{"compound": "Ba2Ag2Al", "space_group": "C2/c", "method": "DFT-r2SCAN", "formation energy relative to the convex hull [meV atom⁻¹]": 37, "E_coh [eV per atom]": 2.93, "density of states at the Fermi energy [per eV per atom]": 0.59, "Sommerfeld constant without mass enhancement [mJ/(mol K²)]": 7.00, "density [g/cm3]": 5.65}
{"compound": "orthorhombic Mg3TcN4", "space_group": "Pmn21", "method": "DFT-r2SCAN", "formation energy relative to the convex hull [meV atom⁻¹]": 3, "E_coh [eV per atom]": 4.54, "density of states at the Fermi energy [per eV per atom]": 0.30, "Sommerfeld constant without mass enhancement [mJ/(mol K²)]": 5.68, "density [g/cm3]": 3.69}
{"compound": "triclinic PdCu7Zn4", "space_group": "P-1", "method": "DFT-r2SCAN", "formation energy relative to the convex hull [meV atom⁻¹]": 51, "E_coh [eV per atom]": 3.22, "density of states at the Fermi energy [per eV per atom]": 0.27, "Sommerfeld constant without mass enhancement [mJ/(mol K²)]": 7.8, "density [g/cm3]": 9.03}
{"compound": "monoclinic Ru2RhPt6", "space_group": "C2/m", "method": "DFT-r2SCAN", "formation energy relative to the convex hull [meV atom⁻¹]": 39, "E_coh [eV per atom]": 5.78, "density of states at the Fermi energy [per eV per atom]": 1.33, "Sommerfeld constant without mass enhancement [mJ/(mol K²)]": 28.26, "density [g/cm3]": 18.47, "formation enthalpy with spin-orbit coupling [eV per atom]": 0.011}
{"compound": "Ti6RhC4", "space_group": "Cmcm", "method": "DFT-r2SCAN", "formation energy relative to the convex hull [meV atom⁻¹]": 39, "E_coh [eV per atom]": 6.72, "density of states at the Fermi energy [per eV per atom]": 0.31, "Sommerfeld constant without mass enhancement [mJ/(mol K²)]": 8.0, "density [g/cm3]": 5.58}
{"compound": "tetragonal Ba2RhO4", "space_group": "I4/mmm", "method": "DFT-r2SCAN", "formation energy relative to the convex hull [meV atom⁻¹]": 10, "E_coh [eV per atom]": 5.13, "density of states at the Fermi energy [per eV per atom]": 0.40, "Sommerfeld constant without mass enhancement [mJ/(mol K²)]": 6.51, "density [g/cm3]": 6.86}
{"compound": "trigonal YAcAu2Si2", "space_group": "P-3m1", "method": "DFT-r2SCAN", "formation energy relative to the convex hull [meV atom⁻¹]": 0.0, "E_coh [eV per atom]": 4.88, "density of states at the Fermi energy [per eV per atom]": 0.30, "Sommerfeld constant without mass enhancement [mJ/(mol K²)]": 4.20, "density [g/cm3]": 9.30, "formation enthalpy with spin-orbit coupling [eV per atom]": -0.937}
{"compound": "orthorhombic Cu6Ag", "space_group": "Immm", "method": "DFT-r2SCAN", "formation energy relative to the convex hull [meV atom⁻¹]": 57, "E_coh [eV per atom]": 3.69, "density of states at the Fermi energy [per eV per atom]": 0.30, "Sommerfeld constant without mass enhancement [mJ/(mol K²)]": 4.90, "density [g/cm3]": 9.41}